formula & space group & case & method & close anti-site pair energy [eV] \\
\hline
Zr3Pt4 & R-3 & Pt and Zr on each other's sites, charge: 0 & r²SCAN & 2.02 \\
Mg2Rh5ZnB2 & P4/mbm & Mg and Zn on each other's sites, charge: 0 & r²SCAN & 1.07 \\
PbNb$_{3}$S$_{6}$ & #193 & niobium–lead anti-site defect pair, charge: 0 & r²SCAN & 5.75 \\
GaAlP2 & R3m & Al and Ga on each other's sites, charge: 0 & r²SCAN & 0.00 \\
Cu2ZnIn2S5 & Cm & Cu and Zn on each other's sites, charge: 0 & r²SCAN & 0.02 \\
MoP$_{2}$ (molybdenum diphosphide) & #36 & molybdenum–phosphorus anti-site defect pair, charge: 0 & r²SCAN & 4.74 \\
ZnGaAlO4 & Imma & Al and Ga on each other's sites, charge: 0 & r²SCAN & -0.05 \\
LaNiSi & I41md & Ni and Si on each other's sites, charge: 0 & r²SCAN & 0.76 \\
GaAlO$_{3}$ & #155 & aluminum–gallium anti-site defect pair, charge: 0 & r²SCAN & 0.01 \\